Simulation summary

1. ZrN in P63/mmc: PET-OMAD-S (machine-learned potential) conventional cell volume (Z = 2) 46.93 Å³, volume per atom 11.73 Å³
2. AgAlO₂ in P6₃/mmc: BEEF-vdW conventional cell volume (8 atoms) 92.26 Å³, volume per atom 11.53 Å³
3. Ba₂AgIn₄Al₃ in P4̄m2: GGA-PBEsol conventional cell volume 257.3 Å³, number of formula units Z 1
4. Co₃Ga₂ in P4/mmm: r²SCAN+rVV10 conventional cell volume (10 atoms) 114.8 Å³, volume per atom 11.48 Å³
5. Cu2AuIn in P4/mmm: GGA-PBEsol conventional cell volume 60.15 Å³, number of atoms in the cell 4
6. CoB in Cmcm: TM conventional cell volume (Z = 4) 60.82 Å³
7. AgAuCuSbSe4 in P222: PET-MAD-S 1.6 (machine-learned potential) conventional cell volume (8 atoms) 187.8 Å³
8. K₃Bi₃Te₂SSe₃ in Cm: r²SCAN conventional cell volume 773.6 Å³, number of atoms in the cell 24
9. HfTaC₂ in Cm: PET-OMAD-S (machine-learned potential) conventional cell volume 276.1 Å³, number of atoms in the cell 24
10. alpha-Zn₃(PO₄)₂: r²SCAN conventional cell volume 669.8 Å³, number of formula units Z 4, volume per atom 12.88 Å³
11. La3Si in I4/mmm: GGA-PBE conventional cell volume 230.0 Å³, number of atoms in the cell 8
12. Ag2HgSiSeTe3 in Cm: r²SCAN conventional cell volume 481.4 Å³, number of atoms in the cell 16
13. Sc₄NiC₂Bi in P6̄m2: r²SCAN conventional cell volume (8 atoms) 135.7 Å³
14. PtCoNiSi₆ in I4mm: MACE-MPA-0 (machine-learned potential) conventional cell volume 255.7 Å³, number of atoms in the cell 18
15. ZrWSn₂Se₃S₅ in P1: HSE conventional cell volume (Z = 1) 298.6 Å³
16. HgPb3Sn2 in P-62m: r²SCAN conventional cell volume 173.6 Å³, number of atoms in the cell 6
17. Bi₆GaNb₃O₁₈ in P1: r²SCAN conventional cell volume (28 atoms) 381.1 Å³
18. hexagonal RbMnCl3 in P63/mmc: r²SCAN+U conventional cell volume (30 atoms) 798.3 Å³
19. LaPd₂Ge₂ in I4/mmm: PET-OMat-S (machine-learned potential) conventional cell volume 198.6 Å³, number of formula units Z 2, volume per atom 19.86 Å³
20. La₄Pd₁₂Zn in Im3̄m: r²SCAN conventional cell volume 633.1 Å³, number of formula units Z 2
21. T′-La₂CuO₄ in I4/mmm: optB88-vdW conventional cell volume (Z = 2) 203.7 Å³
22. ordered CdS₀.₄Se₀.₄Te₀.₂ in I4̄m2: Stillinger-Weber (force field) conventional cell volume (20 atoms) 552.8 Å³
23. FeRu in P4/mmm: SevenNet-l3i5 (machine-learned potential) conventional cell volume 24.55 Å³, number of atoms in the cell 2
24. simple cubic Bi in Pm-3m: r²SCAN+rVV10 conventional cell volume 34.02 Å³, number of atoms in the cell 1, volume per atom 34.02 Å³
25. Ti₂Pd₂Cu₂InAl in P4̄m2: BEEF-vdW conventional cell volume 124.5 Å³, number of formula units Z 1
26. In₂BPAs₂ in Pm: GGA-PBEsol conventional cell volume 263.9 Å³, number of atoms in the cell 12
27. PbMn3(PO4)3 in Imma: r²SCAN+U conventional cell volume (76 atoms) 957.6 Å³, volume per atom 12.60 Å³
28. double perovskite Cs₂TlAgBr₆: revTPSS conventional cell volume (Z = 4) 1389 Å³
29. Sr2ZrSnO6 in P21/c: GGA-PBEsol conventional cell volume 268.4 Å³, number of formula units Z 2, volume per atom 13.42 Å³
30. Sr3Ag6Cd5 in Immm: r²SCAN conventional cell volume (Z = 2) 675.1 Å³
31. VCo2Au in P63mc: GGA-PBE conventional cell volume (24 atoms) 344.9 Å³, volume per atom 14.37 Å³
32. CsHgBr₃ in R3̄c: r²SCAN+rVV10 conventional cell volume (hexagonal axes, 30 atoms) 1025 Å³, volume per atom 34.17 Å³